[r²SCAN + spin-orbit coupling] InBr₂F (#71): r²SCAN energy gap with spin-orbit interaction = 2.95 eV